{"formula": "ZnCdS2", "sg": "P-4m2", "xc": "RPBE", "unit cell volume [Å³]": 95.07, "number of formula units Z": 1, "volume per atom [Å³]": 23.77}
{"formula": "Al3Li2Sr", "sg": "P6/mmm", "xc": "LAK", "unit cell volume [Å³]": 121.9, "number of atoms in the cell": 6}
{"formula": "AgTaO3", "sg": "R-3c", "xc": "DFT-PBEsol", "conventional cell volume (hexagonal axes) [Å³]": 358.6, "number of formula units Z": 6}
{"formula": "ZrHfSb", "sg": "I4/mmm", "xc": "DFT-r2SCAN", "cell volume V (12 atoms) [Å³]": 267.2, "volume per atom [Å³]": 22.27}
{"formula": "OsTlOBr4", "sg": "C2/m", "xc": "r²SCAN+rVV10", "volume of the conventional unit cell [Å³]": 340.9, "number of formula units Z": 2}
{"formula": "NbSi", "sg": "Cmcm", "xc": "DFT-r2SCAN", "unit cell volume [Å³]": 122.5, "number of atoms in the cell": 8}
{"formula": "InGeSi", "sg": "P-3", "xc": "DFT-r2SCAN", "unit-cell volume [Å³]": 1698, "number of formula units Z": 24}
{"formula": "GaV6Si", "sg": "Pm-3", "xc": "PET-MAD-S 1.6 (machine-learned potential)", "cell volume V (Z = 1) [Å³]": 105.1}
{"formula": "Ca3MgSb2N6", "sg": "C2/m", "xc": "r²SCAN+rVV10", "unit cell volume [Å³]": 300.2, "number of formula units Z": 2, "volume per atom [Å³]": 12.51}
{"formula": "TaCuRb2Se4", "sg": "Fddd", "xc": "r²SCAN+rVV10", "unit cell volume [Å³]": 1937, "number of atoms in the cell": 64}
{"formula": "Ga2AsSb", "sg": "R-3m", "xc": "MACE-MPA-0 (machine-learned potential)", "unit cell volume (hexagonal axes, 12 atoms) [Å³]": 257.0, "volume per atom [Å³]": 21.42}
{"formula": "Al3GaN2AsSb", "sg": "Pmm2", "xc": "DFT-HSE06", "volume of the unit cell (8 atoms) [Å³]": 145.2}
{"formula": "BiSbClF7", "sg": "P-1", "xc": "DFT-HSE06", "cell volume V [Å³]": 471.6, "number of formula units Z": 2, "volume per atom [Å³]": 23.58}
{"formula": "CsO4I", "sg": "I41/amd", "xc": "DFT-HSE06", "conventional cell volume (Z = 4) [Å³]": 553.9, "volume per atom [Å³]": 23.08}
{"formula": "In2ZnLu6", "sg": "P-62m", "xc": "DFT-r2SCAN", "cell volume [Å³]": 233.6, "number of formula units Z": 1, "volume per atom [Å³]": 25.96}
{"formula": "PuRhSr2O6", "sg": "P21/c", "xc": "r²SCAN+U", "conventional cell volume [Å³]": 272.2, "number of formula units Z": 2, "volume per atom [Å³]": 13.61}
{"formula": "Pb2Rh2U", "sg": "I4/mmm", "xc": "DFT-PBEsol", "volume of the conventional unit cell (Z = 2) [Å³]": 217.2, "volume per atom [Å³]": 21.72}
{"formula": "BaCdBiF", "sg": "P4/nmm", "xc": "PET-MAD-S 1.6 (machine-learned potential)", "unit cell volume (Z = 2) [Å³]": 215.8}
{"formula": "Ni2NaO4", "sg": "R-3m", "xc": "DFT-r2SCAN", "cell volume V (hexagonal axes) [Å³]": 458.6, "number of formula units Z": 6}
{"formula": "RuIr3O8", "sg": "Immm", "xc": "DFT-PBEsol", "conventional cell volume [Å³]": 250.8, "number of formula units Z": 2, "volume per atom [Å³]": 10.45}
{"formula": "strontium tin oxide", "sg": "Imma", "xc": "DFT-PBEsol", "volume of the unit cell (Z = 4) [Å³]": 265.9}
{"formula": "SrSiF", "sg": "R-3m", "xc": "SOGGA11", "remark": "doubtful: it relaxed to a cell whose proportions differ from the given one's by over 8%", "unit-cell volume (hexagonal axes, Z = 6) [Å³]": 419.0, "volume per atom [Å³]": 23.28}
{"formula": "HgCuSeCl", "sg": "Pbam", "xc": "r²SCAN+rVV10", "unit cell volume [Å³]": 373.6, "number of atoms in the cell": 16}
{"formula": "Au2SrBaP2", "sg": "I-4m2", "xc": "DFT-HSE06", "conventional cell volume [Å³]": 293.9, "number of atoms in the cell": 12}
{"formula": "cubic NaTaO3", "sg": "Pm-3m", "xc": "DFT-PBE", "volume of the conventional unit cell [Å³]": 63.06, "number of atoms in the cell": 5, "volume per atom [Å³]": 12.61}
{"formula": "Ac4As3Se", "sg": "Cmmm", "xc": "DFT-r2SCAN", "unit cell volume [Å³]": 526.1, "number of atoms in the cell": 16}
{"formula": "Rh2LaP2", "sg": "P4/nmm", "xc": "DFT-r2SCAN", "volume of the conventional unit cell (Z = 2) [Å³]": 169.6, "volume per atom [Å³]": 16.96}
{"formula": "VWN", "sg": "P3m1", "xc": "DFT-PBEsol", "unit cell volume (Z = 1) [Å³]": 33.62}
{"formula": "AlLaLi2", "sg": "Fm-3m", "xc": "DFT-r2SCAN", "volume of the unit cell [Å³]": 342.7, "number of formula units Z": 4, "volume per atom [Å³]": 21.42}
{"formula": "FeCuCl3Br", "sg": "P1", "xc": "PET-OMat-S (machine-learned potential)", "unit cell volume [Å³]": 174.5, "number of formula units Z": 1}
{"formula": "AgAuNi2", "sg": "Fm-3m", "xc": "DFT-HSE06", "remark": "doubtful", "unit cell volume (16 atoms) [Å³]": 226.8}
{"formula": "CdRbSb", "sg": "P63/mmc", "xc": "r²SCAN+rVV10", "cell volume V [Å³]": 218.0, "number of formula units Z": 2}